Calculated properties

NbPd$_2$Au$_2$ (C2/m, #12) by r2SCAN => energy above the convex hull 0.0 meV atom⁻¹, cohesive energy per atom 4.62 eV/atom, total density of states (TDOS) at E$_F$ 0.37 per eV per atom, bare Sommerfeld coefficient 4.35 mJ/(mol K²), ρ$_{calc}$ 14.37 g/cm³, DFT+SOC formation energy -0.343 eV/atom
LaPt$_2$Ge (Pnma, #62) by r2SCAN => energy above the convex hull 37 meV atom⁻¹, cohesive energy per atom 5.85 eV/atom, total density of states (TDOS) at E$_F$ 0.26 per eV per atom, bare Sommerfeld coefficient 2.44 mJ/(mol K²), ρ$_{calc}$ 12.51 g/cm³, DFT+SOC formation energy -1.026 eV/atom
Mn3Sn2Se2 (R-3m) by r2SCAN => energy above the convex hull 238 meV atom⁻¹, cohesive energy per atom 3.35 eV/atom, total density of states (TDOS) at E$_F$ 0.43 per eV per atom, bare Sommerfeld coefficient 7.14 mJ/(mol K²), ρ$_{calc}$ 6.46 g/cm³, DFT+SOC formation energy -0.312 eV/atom
La$_6$Ir$_2$SeS$_3$ (C2/m, #12) by r2SCAN+rVV10 => energy above the convex hull 29 meV atom⁻¹, cohesive energy per atom 6.21 eV/atom, total density of states (TDOS) at E$_F$ 0.57 per eV per atom, bare Sommerfeld coefficient 16.2 mJ/(mol K²), ρ$_{calc}$ 7.25 g/cm³, DFT+SOC formation energy -1.822 eV/atom
Ca$_3$Au$_7$Ge$_4$ (C2/m, #12) by r2SCAN => energy above the convex hull 28 meV atom⁻¹, cohesive energy per atom 3.78 eV/atom, total density of states (TDOS) at E$_F$ 0.32 per eV per atom, bare Sommerfeld coefficient 10.6 mJ/(mol K²), ρ$_{calc}$ 10.56 g/cm³, DFT+SOC formation energy -0.523 eV/atom
SrEuZrTiO6 (F-43m) by r2SCAN => energy above the convex hull 51 meV atom⁻¹, cohesive energy per atom 6.62 eV/atom, total density of states (TDOS) at E$_F$ 0.08 per eV per atom, bare Sommerfeld coefficient 1.8 mJ/(mol K²), ρ$_{calc}$ 6.06 g/cm³
ScCoGa$_4$ (Cmcm, #63) by r2SCAN => energy above the convex hull 56 meV atom⁻¹, cohesive energy per atom 3.76 eV/atom, total density of states (TDOS) at E$_F$ 0.33 per eV per atom, bare Sommerfeld coefficient 4.62 mJ/(mol K²), ρ$_{calc}$ 6.76 g/cm³
Sc3MgN (Pm-3m) by r2SCAN => energy above the convex hull 0.0 meV atom⁻¹, cohesive energy per atom 4.62 eV/atom, total density of states (TDOS) at E$_F$ 0.77 per eV per atom, bare Sommerfeld coefficient 9.15 mJ/(mol K²), ρ$_{calc}$ 3.13 g/cm³
Hf$_3$Au$_2$Al$_4$ (C2/m, #12) by r2SCAN => energy above the convex hull 55 meV atom⁻¹, cohesive energy per atom 5.03 eV/atom, total density of states (TDOS) at E$_F$ 0.40 per eV per atom, bare Sommerfeld coefficient 8.55 mJ/(mol K²), ρ$_{calc}$ 10.77 g/cm³, DFT+SOC formation energy -0.568 eV/atom
Y3Mg3PdCuGa (P-6) by r2SCAN => energy above the convex hull 20 meV atom⁻¹, cohesive energy per atom 3.63 eV/atom, total density of states (TDOS) at E$_F$ 0.83 per eV per atom, bare Sommerfeld coefficient 17.55 mJ/(mol K²), ρ$_{calc}$ 4.88 g/cm³
MgAu$_2$Ge (P2$_1$/m, #11) by r2SCAN => energy above the convex hull 124 meV atom⁻¹, cohesive energy per atom 3.34 eV/atom, total density of states (TDOS) at E$_F$ 0.30 per eV per atom, bare Sommerfeld coefficient 2.84 mJ/(mol K²), ρ$_{calc}$ 11.13 g/cm³, DFT+SOC formation energy -0.246 eV/atom
BaGaAs (C2/m, #12) by r2SCAN+rVV10 => energy above the convex hull 55 meV atom⁻¹, cohesive energy per atom 3.72 eV/atom, total density of states (TDOS) at E$_F$ 0.16 per eV per atom, bare Sommerfeld coefficient 1.17 mJ/(mol K²), ρ$_{calc}$ 5.52 g/cm³